Calculated properties

Crystal; Symmetry; System; Method; Result
BiCuO₂; #12; -; DFT-HSE06; "theoretical least direct gap 2.58 eV; theoretical band gap with spin-orbit coupling 1.87 eV; theoretical least direct gap with spin-orbit coupling 2.39 eV"
SbO(AsO₄); #19; point defect As_Sb; r²SCAN with HSE06 band edges; emission width at 300 K (electron capture at charge +1) 0.73 eV